DFT results

DFT-r2SCAN gives ruthenium-99 Mössbauer spectra of Zr2CoRu (P4/mmm) a ruthenium isomer shift referenced to metallic ruthenium of 0.13 mm/s, a Mössbauer quadrupole coupling of ruthenium of -0.03 mm/s, a principal component of the electric field gradient at the ruthenium site of -0.38 ×10²¹ V/m² and an EFG asymmetry (Ru) of 0.00.